Calculated properties

Within the Bethe-Salpeter equation (on r2SCAN's bands), orthorhombic AlSnO4B (space group Pnma) is found to have an E_b^BSE (lowest singlet exciton) of 0.588 eV, an E(first bright exciton) − E(S_1) of 48 meV, an offset above S_1 of the lowest singlet exciton that is not optically dark of 48 meV, a total oscillator strength of the lowest bright exciton of 4.85 per nm³, an oscillator strength of the first bright exciton along its strongest polarization direction of 14.5 per nm³ and an exciton singlet–triplet splitting of 485.9 meV.
Neutral interstitial copper in hcp copper (pure-element reservoirs, 36-atom supercell) was studied in GFN1-xTB (tight binding), where its formation enthalpy equals 1.80 eV.